Simulation summary

r2SCAN+D4 predicts that bismuth bromide (Cmc2$_1$) has a cell volume V of 519.7 Å³, a number of atoms in the cell of 16 and a volume per atom of 32.48 Å³.
PBEsol gives Sc$_3$Zr (Pmm2) a cell volume V (4 atoms) of 92.48 Å³.
MACE-MPA-0 (machine-learned potential) gives Mg$_4$Nb$_2$O$_9$ (P3) a cell volume V of 342.0 Å³ and a number of formula units Z of 2.
r2SCAN predicts that Th2TiN3 (Immm) has a cell volume V of 181.3 Å³ and a number of atoms in the cell of 12.